| crystal | symmetry | theory | result |
|---|---|---|---|
| InAl7P8 | R3m | GFN1-xTB (tight binding) | unit cell volume (hexagonal axes, 48 atoms) 1061 Å³; volume per atom 22.11 Å³ |
| CsMnAs | P4/nmm, no. 129 | r2SCAN+rVV10 | unit cell volume 169.1 Å³; number of formula units Z 2 |
| Ni2TiAl | Fm-3m | DFT-r2SCAN | unit cell volume (16 atoms) 199.5 Å³ |
| Sc3MnCo8 | R3m | DFT-r2SCAN | volume of the unit cell (hexagonal axes) 480.6 Å³; number of formula units Z 3 |
| W₄Cr₃ReSn₄ | Amm2, no. 38 | DFT-HSE06 | unit cell volume 411.7 Å³; number of formula units Z 2; volume per atom 17.15 Å³ |
| Y₃FeIn₂Al₃ | P6̄2m, no. 189 | DFT-r2SCAN | unit-cell volume 195.8 Å³; number of formula units Z 1 |
| B2 IrAl | Pm-3m | PET-OMAD-S (machine-learned potential) | volume of the conventional unit cell (Z = 1) 26.70 Å³ |
| Ti₂CCl₂ | R3̄m, no. 166 | r2SCAN+rVV10 | cell volume V (hexagonal axes) 231.8 Å³; number of formula units Z 3 |
| CuPt-ordered Ga₂SbAs | - | DFT (LDA) | cell volume (hexagonal axes) 300.2 Å³; number of formula units Z 3; volume per atom 25.02 Å³ |
| Mg₂TeS | Cm, no. 8 | PET-OMAD-S (machine-learned potential) | conventional cell volume 438.6 Å³; number of formula units Z 4 |
| RbPbH₂ | C2, no. 5 | BEEF-vdW | unit-cell volume (Z = 4) 525.1 Å³ |
| YBO₂Se | Cmc2₁, no. 36 | DFT-r2SCAN | unit-cell volume 388.4 Å³; number of atoms in the cell 20; volume per atom 19.42 Å³ |
| Ac₃In | P6₃/mmc, no. 194 | DFT-PBEsol | volume of the unit cell (Z = 2) 290.5 Å³ |
| SrOsF₆ | R3̄, no. 148 | DFT-r2SCAN | conventional cell volume (hexagonal axes, 24 atoms) 311.3 Å³ |
| cubic BAs | - | DFT-PBE | unit cell volume (Z = 4) 111.5 Å³ |
| ScGeNbO₆ | P4₂nm, no. 102 | DFT-r2SCAN | unit cell volume (18 atoms) 197.8 Å³ |
| Ti₂RhPtAg₂Al₂ | P4̄m2, no. 115 | DFT-r2SCAN | unit-cell volume 123.2 Å³; number of atoms in the cell 8 |
| MnGe2O6 | P42/mnm | r2SCAN+U | cell volume V 167.6 Å³; number of formula units Z 2 |
| cubic CdF₂ | - | DFT-r2SCAN | cell volume V 157.8 Å³; number of formula units Z 4 |
| LiAuSb | F4̄3m, no. 216 | DFT-r2SCAN | cell volume V 259.1 Å³; number of formula units Z 4 |
| Fe₂IrAl₃ | P4/mmm, no. 123 | DFT-r2SCAN | unit cell volume (6 atoms) 73.23 Å³ |
| CdHfN₂ | R3̄m, no. 166 | r2SCAN+SOC | volume of the unit cell (hexagonal axes, 12 atoms) 151.9 Å³; volume per atom 12.66 Å³ |
| Hf₄GaAlN₂ | P6̄m2, no. 187 | OFR2 | unit cell volume 122.0 Å³; number of atoms in the cell 8 |
| Sc3Ni4Ge4 | Immm | DFT-r2SCAN | unit-cell volume (22 atoms) 328.2 Å³; volume per atom 14.92 Å³ |